Calculated properties

At the MACE-MPA-0+D3(BJ) (machine-learned potential) level, tetragonal Hf2ZrSiO8 [I-4m2, tetragonal] shows a conventional cell volume of 291.5 Å³ and a number of formula units Z of 2.
According to r²SCAN, orthorhombic SrSc2Ga4 [Immm, orthorhombic] has a unit cell volume (14 atoms) of 307.6 Å³.
At the r²SCAN level, CaSn4 [I4/m] shows a volume of the conventional unit cell of 276.1 Å³ and a number of formula units Z of 2.
According to r²SCAN, Sr2Ag6Ga3 [R-3c] has a cell volume V (hexagonal axes) of 1389 Å³ and a number of atoms in the cell of 66.
According to PET-OMat-S (machine-learned potential), KH2PO3S [Cm] has a volume of the unit cell (Z = 2) of 241.9 Å³ and a volume per atom of 15.12 Å³.
According to PBEsol+D3(BJ), Rb2TeBr3Cl3 [Cm] has a conventional cell volume of 516.2 Å³ and a number of formula units Z of 2.
At the SevenNet-0 (machine-learned potential) level, monoclinic Zr4AsSe5 [C2/m, monoclinic] shows a unit cell volume of 485.7 Å³ and a number of atoms in the cell of 20.
At the HSE level, WRuRhPt [Pmmm] shows a volume of the unit cell of 56.81 Å³, a number of atoms in the cell of 4 and a volume per atom of 14.20 Å³.
At the rigid-ion Morse (force field) level, monoclinic Ge3SiO8 [P2/m, monoclinic] shows a volume of the conventional unit cell (12 atoms) of 109.6 Å³.
At the GGA-PBE level, tetragonal Re2Si [I4/mmm, tetragonal] shows a unit cell volume (6 atoms) of 82.44 Å³ and a volume per atom of 13.74 Å³.
According to HISS+SOC, monoclinic ZnCdAs2O7 [Cc, monoclinic] has a unit cell volume of 559.2 Å³, a number of formula units Z of 4 and a volume per atom of 12.71 Å³.
According to r²SCAN, trigonal HfPbB [P-3m1, trigonal] has a unit-cell volume of 109.6 Å³ and a number of atoms in the cell of 6.
According to PBEsol+D3(BJ), monoclinic Lu2CCl2 [C2/m, monoclinic] has a volume of the conventional unit cell (10 atoms) of 188.0 Å³ and a volume per atom of 18.80 Å³.
According to r²SCAN, orthorhombic LaCo5 [Cmmm, orthorhombic] has a unit cell volume of 177.0 Å³ and a number of atoms in the cell of 12.
At the PET-OMAD-S (machine-learned potential) level, trigonal Ta3NbMo2C6 [P3m1, trigonal] shows a unit cell volume of 128.4 Å³, a number of formula units Z of 1 and a volume per atom of 10.70 Å³.
According to PET-MAD-S 1.6 (machine-learned potential), orthorhombic LiCa5Zn5Sn [Imm2, orthorhombic] has a unit cell volume (24 atoms) of 561.6 Å³.